* CaFeF4 in I4/mcm: DFT-PBEsol unit cell volume 301.7 Å³, number of formula units Z 4
* Cr3Fe in P63/mmc, No. 194: MEAM (force field) unit cell volume (8 atoms) 96.10 Å³
* LaAuO2 in R-3m, No. 166: N12 unit cell volume (hexagonal axes, 12 atoms) 227.3 Å³
* CaNi3Ga2 in P6/mmm, No. 191: DFT-r2SCAN unit cell volume (6 atoms) 88.62 Å³
* Au9CdIn2 in P-3m1, No. 164: DFT-r2SCAN unit cell volume (12 atoms) 219.2 Å³
* V3Mo2O13 in C2/m: r2SCAN+U unit cell volume (Z = 2) 448.6 Å³, volume per atom 12.46 Å³
* AlPO4 in P21: DFT-PBE unit cell volume 194.0 Å³, number of formula units Z 2
* AgZn2AlSe4 in P-42m: DFT-r2SCAN unit cell volume (8 atoms) 189.2 Å³
* Bi4TeSe5 in Cm: rVV10 unit cell volume 628.7 Å³, number of atoms in the cell 20
* SnGeSi2O8 in Pmmm, No. 47: SevenNet-0 (machine-learned potential) unit cell volume 115.7 Å³, number of atoms in the cell 12
* ZrSiO4 in Cmmm, No. 65: MACE-MPA-0 (machine-learned potential) unit cell volume 126.6 Å³, number of atoms in the cell 12, volume per atom 10.55 Å³
* Ruddlesden-Popper Ba2ZrO4 in I4/mmm, No. 139: DFT-PBEsol unit cell volume (14 atoms) 231.9 Å³, volume per atom 16.56 Å³
* VIr2Ni2 in C2/m, No. 12: PET-OMat-S (machine-learned potential) unit cell volume (Z = 2) 127.8 Å³, volume per atom 12.78 Å³
* Ba3CaSr2Fe2O12 in P-4, No. 81: DFT-PBEsol unit cell volume (20 atoms) 284.3 Å³
* Mg2ZnSi in Amm2, No. 38: DFT-r2SCAN unit cell volume 149.9 Å³, number of atoms in the cell 8
* InGaN2 in Cm, No. 8: PET-MAD-S 1.6+D3(BJ) (machine-learned potential) unit cell volume 316.5 Å³, number of formula units Z 6
* KNaLiVS4 in I-4, No. 82: DFT-r2SCAN unit cell volume 384.5 Å³, number of formula units Z 2, volume per atom 24.03 Å³
* C20H10N4O2 in P-1: PET-OMat-S+D3(BJ) (machine-learned potential) unit cell volume 355.2 Å³, number of atoms in the cell 36, volume per atom 9.866 Å³
* Gd2Y3S6 in C2/m: DFT-r2SCAN unit cell volume 511.3 Å³, number of atoms in the cell 22
* AgCu2Sn in P3m1, No. 156: DFT-PBE unit cell volume 197.3 Å³, number of atoms in the cell 12
* La8Ti8WTcSb6O48 in P312, No. 149: DFT-r2SCAN unit cell volume (72 atoms) 977.8 Å³
* TaSi in Cmmm, No. 65: optB88-vdW unit cell volume 63.91 Å³, number of formula units Z 2, volume per atom 15.98 Å³
* Sn12Ge2IrTaO32 in Fmmm, No. 69: DFT-HSE06 unit cell volume (192 atoms) 2227 Å³
* Ta3Ru in Fm-3m: DFT (LDA) unit cell volume 253.9 Å³, number of atoms in the cell 16
* Mg3Ga2Se6 in R3, No. 146: r2SCANh unit cell volume (hexagonal axes, Z = 3) 872.2 Å³
* AuTeI in P21/c, No. 14: revPBE+D3 unit cell volume (12 atoms) 359.4 Å³
* RbLiPtF6 in P312: DFT-r2SCAN unit cell volume 148.2 Å³, number of formula units Z 1, volume per atom 16.47 Å³
* SrCaSi4 in P-3m1, No. 164: DFT-r2SCAN unit cell volume 134.6 Å³, number of formula units Z 1
* NiCu3 in P4/mmm: DFT (LDA) unit cell volume 42.72 Å³, number of formula units Z 1
* Li3CoSn2O8 in P-1, No. 2: DFT-r2SCAN unit cell volume (14 atoms) 153.0 Å³
* Mn3Co4 in I4/mmm: MACE-MPA-0 (machine-learned potential) unit cell volume (Z = 2) 164.7 Å³
* VTiN2 in P-3m1, No. 164: DFT (LDA) unit cell volume 35.56 Å³, number of atoms in the cell 4, volume per atom 8.890 Å³